Calculated properties

HZO (Cmmm) / PET-MAD-S 1.6 (machine-learned potential) / direction-averaged lattice contribution to the thermal conductivity at 300 K 19.94 W/m-K / isotopically pure lattice thermal conductivity κ_pure at 300 K, averaged over x, y and z 20.13 W/m-K